Calculated properties

rhombohedral ordered IrSbSe0.75S0.25 [R3, #146] by PBEsol → lowest optical phonon frequency at Γ (imaginary shown as negative) 100.2 cm-1
AgMgInSe3 [Cm], at 300 K by r2SCAN+rVV10 → lattice thermal conductivity (κl) along [100] 0.93 W/(m·K), b-axis lattice thermal conductivity 1.5 W/(m·K), lattice thermal conductivity κl in the c direction 0.91 W/(m·K)